Computed values

At the PBEsol level, NbWRu2Co4 [P4mm] shows a volume of the conventional unit cell of 98.52 Å³, a number of formula units Z of 1 and a volume per atom of 12.32 Å³.
According to r²SCAN+U, CaCu3Sn4O12 [Im-3] has a unit cell volume (Z = 2) of 450.4 Å³ and a volume per atom of 11.26 Å³.
According to PET-OMat-S (machine-learned potential), Mg<sub>4</sub>Pd<sub>3</sub>Cd [R-3m] has a conventional cell volume (hexagonal axes) of 414.6 Å³, a number of formula units Z of 3 and a volume per atom of 17.27 Å³.
According to r2SCAN, RbGaH<sub>2</sub> [Cmcm] has a volume of the unit cell (Z = 4) of 320.0 Å³.
According to r2SCAN, zinc-blende SiGe has a unit cell volume of 170.5 Å³, a number of formula units Z of 4 and a volume per atom of 21.31 Å³.
According to PBE, InGaAl2O6 [R32] has a volume of the unit cell (hexagonal axes) of 612.3 Å³ and a number of formula units Z of 6.
According to PBE, K7AsTe2 [P63/mmc] has a unit cell volume (Z = 2) of 870.6 Å³.
At the r2SCAN level, Zr<sub>3</sub>NbRh<sub>2</sub> [P4/mmm] shows a volume of the unit cell (Z = 1) of 110.9 Å³.
At the PBE level, Mg<sub>2</sub>Zn [C2/c] shows a unit cell volume of 235.3 Å³, a number of formula units Z of 4 and a volume per atom of 19.61 Å³.
At the r²SCAN+rVV10 level, 4H-tin diselenide shows a unit cell volume of 157.9 Å³ and a number of atoms in the cell of 6.
According to r2SCAN, SrMgAg<sub>2</sub>AlIn [C2/m] has a volume of the conventional unit cell of 568.1 Å³ and a number of formula units Z of 4.
At the WC level, B1 lithium bromide shows a unit cell volume of 159.1 Å³, a number of formula units Z of 4 and a volume per atom of 19.89 Å³.
At the r2SCAN level, Hf<sub>4</sub>InSnN<sub>2</sub> [P-6m2] shows a unit cell volume (8 atoms) of 133.3 Å³.
At the HSE06+D3 level, KMg<sub>2</sub>BiTe [Pnnm] shows a unit cell volume (Z = 4) of 627.0 Å³ and a volume per atom of 31.35 Å³.
According to r2SCAN, HfTiSi [P4/nmm] has a cell volume V of 102.6 Å³ and a number of atoms in the cell of 6.
At the r2SCAN level, RbNaZnTe2 [C2/m] shows a unit cell volume (Z = 4) of 755.2 Å³.
At the MS0 level, ScAgIn<sub>2</sub> [Fm-3m] shows a unit cell volume of 334.4 Å³ and a number of atoms in the cell of 16.
According to PBEsol, CSi<sub>2</sub> [P3m1] has a cell volume V (Z = 4) of 152.8 Å³ and a volume per atom of 12.73 Å³.
At the r²SCAN+rVV10 level, Ra2HgP2 [Ibam] shows a conventional cell volume of 655.2 Å³, a number of atoms in the cell of 20 and a volume per atom of 32.76 Å³.
According to PBE, GeSiO<sub>4</sub> [P2<sub>1</sub>2<sub>1</sub>2] has a volume of the unit cell of 105.0 Å³ and a number of formula units Z of 2.
According to PBEsol, MnFe<sub>14</sub>Al [Cmmm] has a volume of the conventional unit cell of 350.1 Å³ and a number of formula units Z of 2.
At the r2SCAN level, SrNiCu<sub>2</sub>Ga<sub>4</sub> [R-3m] shows a conventional cell volume (hexagonal axes, 24 atoms) of 411.6 Å³.
According to PBE, Li<sub>2</sub>BiSbO<sub>4</sub> [Pmma] has a unit cell volume of 219.5 Å³, a number of formula units Z of 2 and a volume per atom of 13.72 Å³.
According to r2SCAN, LiBa2AlO4 [P21/m] has a volume of the conventional unit cell of 244.2 Å³, a number of atoms in the cell of 16 and a volume per atom of 15.26 Å³.
At the PBEsol level, Sc3As2Te [P-3m1] shows a conventional cell volume of 127.7 Å³, a number of atoms in the cell of 6 and a volume per atom of 21.29 Å³.
According to MS2, PtIrNi<sub>2</sub>Al<sub>4</sub> [Pmm2] has a cell volume V (8 atoms) of 102.4 Å³.
At the rev-vdW-DF2 level, SnGeSe<sub>2</sub> [Cmc2<sub>1</sub>] shows a volume of the unit cell of 410.9 Å³ and a number of formula units Z of 4.
According to r²SCAN+rVV10, Nb<sub>3</sub>P<sub>4</sub> [P2<sub>1</sub>/c] has a unit cell volume (Z = 4) of 446.0 Å³.
According to PBE, GeSc<sub>2</sub>Se<sub>2</sub>Te<sub>2</sub> [I-4m2] has a volume of the conventional unit cell (Z = 2) of 370.3 Å³ and a volume per atom of 26.45 Å³.
According to PBEsol, TiRhBi [F-43m] has a unit cell volume of 237.6 Å³ and a number of atoms in the cell of 12.
According to r²SCAN+U+rVV10, CuCoGeO4 [Imma] has a unit cell volume of 287.0 Å³ and a number of formula units Z of 4.
At the LDA level, AuCu<sub>4</sub>In [F-43m] shows a unit-cell volume (24 atoms) of 321.7 Å³.